{"compound": "BaSe2", "space_group": "C2/c, No. 15", "system": "temperature: 600, bands: hse06, carriers: electrons, doping: 19", "method": "AMSET without the carriers' screening of phonons (r²SCAN's bands fitted to HSE06's, with spin-orbit coupling)", "share of polar phonons in the pure crystal's scattering of electrons at 600 K [%]": 85, "rate at which polar phonons scatter electrons in the pure crystal at 600 K [per ps]": 229.1, "conductivity with 10¹⁹ electrons per cm³ at 600 K by AMSET [S/cm]": 33, "Seebeck coefficient with 10¹⁹ electrons per cm³ at 600 K by AMSET [μV/K]": -474}